Task: estimate the r2SCAN+rVV10 result for monolayer HfS2 on Re(10-10) (remark: the sheet didn't stay whole).
Answer: unrelaxed work of adhesion 2.249 J m⁻², interfacial separation d_int 1.75 Å, WF of the contact 4.817 eV and E_vac(with sheet) − E_vac(without sheet) 0.276 eV